Calculated properties

## hafnium tetrafluoride (Fdd2)
HSEsol+SOC results
calculated minimum vertical band gap: 8.990 eV

## MnIn2Cl2F2 (C2/m)
r²SCAN+U+rVV10 results
in-plane effective electron mass m*_e,∥: 0.38 m0
electron DOS effective mass: 0.84 m0
N_c at 300 K: 1.9e+19 cm^-3
energy distance to the next-lowest conduction band with the same spin orientation: 0.36 eV
m_h: 1.2 m0
in-plane m_h*: 0.90 m0